## Pt₃K₂Se₄ in Fmmm
PET-OMat-S (machine-learned potential) results
unit-cell volume (36 atoms): 994.1 Å³

## ordered In₀.₇₅Al₀.₂₅Sb in Pm
PBEsol results
unit-cell volume (8 atoms): 264.1 Å³
volume per atom: 33.01 Å³

## CaLaAgS3 in P21/m
PBEsol results
unit-cell volume: 271.3 Å³
number of atoms in the cell: 12

## Pt₅Ca in P6/mmm
PBEsol results
unit-cell volume: 106.9 Å³
number of atoms in the cell: 6

## ZnCd₅O₆ in P-4m2
SevenNet-l3i5 (machine-learned potential) results
unit-cell volume: 238.6 Å³
number of formula units Z: 1

## SnCdSb₂ in Pmma
r2SCAN+rVV10 results
unit-cell volume: 276.4 Å³
number of atoms in the cell: 8

## lanthanum monogermanide in Cmcm
r2SCAN+SOC results
unit-cell volume (Z = 4): 216.8 Å³

## MoLu₂O₆ in C2/c
r2SCANh results
unit-cell volume (Z = 8): 874.1 Å³

## TlSb in Fm-3m
PBEsol results
unit-cell volume (8 atoms): 231.8 Å³
volume per atom: 28.97 Å³

## FeP2F12 in I-42d
PBE+U results
unit-cell volume: 810.0 Å³
number of atoms in the cell: 60
volume per atom: 13.50 Å³

## ordered GaP₀.₇₅As₀.₂₅ in Amm2
LDA results
unit-cell volume: 323.7 Å³
number of atoms in the cell: 16

## rock-salt indium nitride in Fm-3m
LAK results
unit-cell volume (Z = 4): 104.1 Å³

## Ti in Fm-3m
PET-OMat-S (machine-learned potential) results
unit-cell volume (4 atoms): 68.91 Å³

## calcite CaCO3 in R-3c
SCAN results
unit-cell volume (hexagonal axes): 364.2 Å³
number of atoms in the cell: 30

## Be₅Mn₉Si₁₃ in I4mm
PBEsol results
unit-cell volume (54 atoms): 563.2 Å³

## ZnBe₂Cd₂Mg₃S₈ in P2
PBEsol results
unit-cell volume: 323.4 Å³
number of formula units Z: 1